MnVSe2 (P-3m1); r2SCAN; unit-cell volume: 76.80 Å³; number of formula units Z: 1
c-N4Zr3; r2SCAN; unit-cell volume: 311.1 Å³; number of atoms in the cell: 28